{"compound": "B2 RuAl", "space_group": "Pm-3m", "method": "WC", "cell volume V (Z = 1) [Å³]": 26.47, "volume per atom [Å³]": 13.23}
{"compound": "SrZnGa4", "space_group": "P6/mmm", "method": "DFT (PBEsol)", "cell volume V (6 atoms) [Å³]": 120.4}
{"compound": "ordered Sn0.25Si0.75", "space_group": "Cm", "method": "DFT-LDA", "cell volume V [Å³]": 366.9, "number of atoms in the cell": 16, "volume per atom [Å³]": 22.93}
{"compound": "CuSc2InN", "space_group": "P4/mmm", "method": "MACE-MPA-0 (machine-learned potential)", "cell volume V (Z = 1) [Å³]": 79.50, "volume per atom [Å³]": 15.90}